First-principles data

At the DFT (r2SCAN) level, RbTcF₅ [C2/c] shows a formation energy of -2.7 eV/atom.
At the hybrid DFT (HSE06) level, CoPdP [P4/nmm] shows a calculated band gap of 0.0 eV.
According to DFT (r2SCAN), Sc₄GeC₂S [P-6m2] has a field gradient Vzz (Ge) of -27.9 ×10²¹ V/m², a field gradient's asymmetry (Ge) of 0.00, a quadrupole coupling size (Ge) of 132 MHz, a highest NQR line (Ge) of 22.1 MHz, a field gradient Vzz (C) of 0.37 ×10²¹ V/m² and a field gradient's asymmetry (C) of 0.00.
According to r2SCAN with HSE06 band edges, Ce_Li in Li₃BO₃ (trilithium borate) [P2₁/c] (site 4e at 0.01 0.23 0.48, in the growth that favours it most) (remark: further charges may be stable) has a formation energy with Fermi level at valence band top (charge -3) of 24.93 eV.
At the r2SCAN+rVV10 level, Hf₂ZrSe₆ [C2/m] shows a bulk modulus of 33 GPa.
According to DFT (r2SCAN), V₄SnC₂S [P-6m2] has a Neel temperature of 130 K, a mean field temperature of 219 K, a magnon bandwidth of 341 meV and a slowest magnon speed of 27 km/s.
According to r2SCAN+rVV10, SrNi₄Bi₁₂ [Im-3] has a colour CIELAB (L*) of 83, a colour CIELAB (a*) of 2, a colour CIELAB (b*) of 1 and a colour CIELAB (C*) of 3.
According to hybrid DFT (HSE06), Fr2TlInF6 [Fm-3m] has a calculated band gap of 5.4 eV.
According to hybrid DFT (HSE06), NiCo₃As₃S₅ [R3] has a calculated gap of one spin of 2.42 eV.
At the r2SCAN+rVV10 shifted to the HSE06 gap level, Mn2PtSe6 [C2/m] shows a calculated onset above band gap of 0.45 eV, an onset of direct absorption at 10 per μm of 1.04 eV, a direct absorption at 589 nm of 50 per μm and an efficiency of an ideal solar cell 0.5 μm thick by direct absorption of 3.5 %.
At the DFT (r2SCAN) level, La₂Cu₄Ga₃Ge [P-4m2] shows a width of hyperbolic range of 0.00 eV and a mean interband ε2 from 800 to 2500 nm of 33.
At the DFT (r2SCAN) level, Ti₄C₂AsSe [P-6m2] shows a states at the Fermi level per eV per atom of its element (Ti 3d) of 0.66, a states at the Fermi level per eV per atom of its element (C 2p) of 0.058, a states at the Fermi level per eV per atom of its element (As 4s) of 0.010, a states at the Fermi level per eV per atom of its element (As 4p) of 0.30 and a states at the Fermi level per eV per atom of its element (Se 4p) of 0.068.
At the DFT (r2SCAN) level, BaCaTi2O6 [Amm2] shows a quadrupole coupling size (Ca) of 1.85 MHz, a highest NQR line (Ca) of 0.386 MHz, a field gradient Vzz (Ti) of 4.43 ×10²¹ V/m², a field gradient's asymmetry (Ti) of 0.01, a quadrupole coupling size (Ti) of 26.5 MHz and a highest NQR line (Ti) of 5.67 MHz.
At the DFT (r2SCAN) level, Ni₃Sn₄ [C2/m] shows a plasma energy of 4.9 eV, a root mean square Fermi speed of 0.66 ×10⁶ m/s, a coupling weighted logarithmic mean phonon energy of 14 meV, a coupling weighted root mean square phonon energy of 16 meV, a lambda times mean square phonon energy of 71 meV² and a phonon energy below which half of lambda lies of 15 meV.
At the DFT (r2SCAN) level, TiMnFe4 [P3m1] shows a net magnetic moment of 2.0 μB/atom.
According to HSE06, of the electrons alone, at long wavelengths, TaO(AsO₄) [Pnma] has a birefringence of 0.074 and a refractive index of 1.808.